Simulation summary

[PBEsol] FeCo3 [P4/mmm]: electrical resistivity at 300 K = 3.5 μΩ-cm
[r²SCAN] YZrLi2 [Fm-3m], on the lattice of YZrZn2: electrical resistivity at 300 K = 52.1 μΩ-cm
[r²SCAN] Zr2Si [I4/mcm]: electrical resistivity at 300 K = 20.4 μΩ-cm; vs lab value: resistivity = 49.4 μΩ cm (tetragonal)
[r²SCAN] L12-ordered Pt₃Cu: electrical resistivity at 300 K = 8.6 μΩ-cm
[r²SCAN] TaZrC2 [R3m]: electrical resistivity at 300 K = 63.1 μΩ-cm
[PBEsol] Y₃PdAg₂ [P4/mmm]: electrical resistivity at 300 K = 20.8 μΩ-cm
[PBEsol] Zr₆CN₅ [P3̄m1], in the Ti₆CN₅ lattice: electrical resistivity at 300 K = 6.5 μΩ-cm
[PBEsol + spin-orbit coupling] Zr₅Sb₃As [P6₃/mcm]: electrical resistivity at 300 K = 67.0 μΩ-cm
[r²SCAN] HfMoP [P6̄2m], in the HfTiP lattice: electrical resistivity at 300 K = 62.2 μΩ-cm
[r²SCAN] Cu [R-3m]: electrical resistivity at 300 K = 1.9 μΩ-cm; vs lab value: Cu (Fm-3m): resistivity = 1.72 μΩ cm (bulk)
[r²SCAN] La₂PtCuGe₂ [P6̄m2]: electrical resistivity at 300 K = 64.1 μΩ-cm
[r²SCAN] VW [Cmmm], on the lattice of TaW: electrical resistivity at 300 K = 18.7 μΩ-cm